DFT results

L-LiTa3O8, n-type conduction by r²SCAN with spin–orbit coupling -> Seebeck coefficient (1e+18 cm⁻³ doping, 900 K) -790 μV K⁻¹, Seebeck coefficient (1e+19 cm⁻³ doping, 900 K) -591 μV K⁻¹, Seebeck coefficient (1e+20 cm⁻³ doping, 900 K) -393 μV K⁻¹, Seebeck coefficient (1e+21 cm⁻³ doping, 900 K) -197 μV K⁻¹
baddeleyite-type HfO2, N–S defect pair (N_O–S_O) by HSE06 hybrid DFT (remark: N_O–S_O(+7) has rearranged away from the named sites; N_O–S_O(+7) may not be converged; a level of N_O–S_O may be missing; shallow levels aren't counted) -> upper limit of the stable charge-state range 7 e